First-principles data

Cu1 O6 Sn1 Te1 (C2/c) | DFT (r2SCAN) | average volume per atom: 11.8 Å^3/atom
Lu1 N2 Nb1 (P6_3/mmc) | rev-vdW-DF2 | average volume per atom: 11.6 Å^3/atom